Within r2SCAN, Li$_5$Pt$_2$H$_{12}$ [C2, monoclinic] is found to have a Fermi-level DOS projected onto H s states of 0.064 per eV per atom of any kind.